DFT results

compound & space group & functional & remark & result \\
\hline
rock-salt CdS & Fm-3m & SCAN+rVV10 & - & volume of the conventional unit cell 160.9 Å³; number of formula units Z 4 \\
bulk Janus 2H-MoSSe & - & SCAN+rVV10 & - & volume of the conventional unit cell 113.5 Å³; number of atoms in the cell 6 \\
rhombohedral Cl$_{3}$PbRb & R-3c & GGA-PBEsol & - & volume of the conventional unit cell (hexagonal axes, Z = 6) 1001 Å³ \\
WC-type CTa & P-6m2 & OFR2 & - & volume of the conventional unit cell (2 atoms) 22.96 Å³ \\
trigonal ordered Sn$_{0.25}$Si$_{0.75}$ & P3m1 & GGA-PBE & - & volume of the conventional unit cell 95.71 Å³; number of atoms in the cell 4 \\
tetragonal La$_{2}$O$_{5}$W & P4/m & r²SCAN & - & volume of the conventional unit cell (Z = 8) 976.6 Å³ \\
trigonal AlAsGa$_{3}$N$_{3}$ & P3m1 & AM05 & - & volume of the conventional unit cell (8 atoms) 107.6 Å³ \\
orthorhombic AlFe$_{4}$Sb$_{2}$Ta$_{3}$ & Imm2 & r²SCAN & - & volume of the conventional unit cell 309.0 Å³; number of formula units Z 2; volume per atom 15.45 Å³ \\
monoclinic AgBr$_{5}$Pb$_{2}$ & C2/c & HSE06+D3 & - & volume of the conventional unit cell (Z = 4) 904.6 Å³ \\
monoclinic ordered NiGe$_{0.5}$Si$_{0.5}$ & P2$_{1}$/m & GGA-PBEsol & - & volume of the conventional unit cell 99.63 Å³; number of atoms in the cell 8; volume per atom 12.45 Å³ \\
orthorhombic CdHg$_{2}$S$_{3}$ & Cmc2$_{1}$ & Stillinger-Weber (force field) & - & volume of the conventional unit cell 600.7 Å³; number of atoms in the cell 24 \\
orthorhombic CuInS$_{5}$Zn$_{3}$ & C222$_{1}$ & r²SCAN & - & volume of the conventional unit cell 808.0 Å³; number of formula units Z 4 \\
trigonal EuO$_{6}$Sb$_{2}$ & P-31m & r²SCAN & - & volume of the conventional unit cell 129.5 Å³; number of formula units Z 1 \\
rhombohedral MoS$_{2}$ & - & PBE+D3(BJ) & - & volume of the conventional unit cell (hexagonal axes) 154.5 Å³; number of atoms in the cell 9 \\
triclinic C$_{11}$H$_{15}$AuCl$_{2}$N$_{2}$O$_{2}$ & P1 & r2SCAN+D3(BJ) & - & volume of the conventional unit cell 325.7 Å³; number of atoms in the cell 33 \\
LaMg2Zn2 & C2/m & HSE & doubtful: it relaxed to a cell whose proportions differ from the given one's by over 8% & volume of the conventional unit cell 241.2 Å³; number of formula units Z 2 \\